Crystal, Space group, Case, Theory, Volume [Å³ per atom]
cubic Pb₃ZnS₄, "P4̄3m, #215", -, PBEsol, 30.1
LaTi₀.₁₂₅Sc₀.₈₇₅O₃, "Pnma, #62", randomly substituted solid solution, r2SCAN+U, 13.2
monoclinic NH₄Ni(HCO₂)Cl₂, "C2/c, #15", -, r2SCAN+U+rVV10, 11.3
hexagonal Zr₆NiGa₂, "P6̄2m, #189", at 2 GPa, optB88-vdW, 19.5